Computed values

| compound | space group | functional | heat capacity Cv at 50 K [J/(mol K)] | heat capacity Cv at 100 K [J/(mol K)] | heat capacity Cv at 200 K [J/(mol K)] | heat capacity Cv at 298 K [J/(mol K)] | heat capacity Cv at 600 K [J/(mol K)] | heat capacity Cv at 1000 K [J/(mol K)] |
|---|---|---|---|---|---|---|---|---|
| LiMnO4·3H2O | P63mc, hexagonal | r2SCAN+rVV10 | 38 | 93 | 171 | 218 | 279 | 312 |